Formula; Symmetry; Theory; Result; observed
Sr2FeUO6; No. 14; r2SCAN+U; "volume magnetization μ_0M 0.00 T; ferromagnetic stabilization energy relative to the lowest competing magnetic order -1 meV per magnetic atom"; -
SrRuO3; I4/mcm; r2SCAN; "volume magnetization μ_0M 0.39 T; spin polarization at the Fermi level -94 %"; SrRuO3 (orthorhombic, Pnma): saturation magnetisation 0.25 T (0 K)
Mn3TiS6; R3; r2SCAN; "volume magnetization μ_0M 0.83 T; spin polarization at the Fermi level 100 %"; -
Sc3ZnN; No. 63; r2SCAN; "volume magnetization μ_0M 0.11 T; spin polarization at the Fermi level -41 %"; -
CrMnCo2; No. 123; r2SCAN; "volume magnetization μ_0M 0.68 T; spin polarization at the Fermi level -89 %"; -
Co5Ru; No. 8; r2SCAN; "volume magnetization μ_0M 1.63 T; spin polarization at the Fermi level -60 %"; -
MnZr3S6; No. 36; r2SCAN; "volume magnetization μ_0M 0.20 T; spin polarization at the Fermi level -34 %"; -
Fe4Rh3Ir; No. 47; r2SCAN; "volume magnetization μ_0M 1.91 T; spin polarization at the Fermi level -81 %"; -
NiF3; C2; r2SCAN+U; volume magnetization μ_0M 0.087 T; -
Ti3Co2Ir; No. 123; r2SCAN; "volume magnetization μ_0M 0.36 T; spin polarization at the Fermi level 67 %"; -
Ni5Ir; P-62m; r2SCAN; "volume magnetization μ_0M 0.80 T; spin polarization at the Fermi level -74 %"; -
TiCuAl; Cmcm; r2SCAN; "volume magnetization μ_0M 0.078 T; spin polarization at the Fermi level 3 %"; -
Y12Ni6Pb; No. 204; r2SCAN; "volume magnetization μ_0M 0.045 T; spin polarization at the Fermi level -15 %"; -
BiFeCr2O8; No. 12; r2SCAN+U; volume magnetization μ_0M 0.090 T; -
Hf2Ni9Al; P4/mmm; r2SCAN; "volume magnetization μ_0M 0.041 T; spin polarization at the Fermi level -76 %"; -
K4U3PuS8; R-3m; r2SCAN+rVV10; volume magnetization μ_0M 0.38 T; -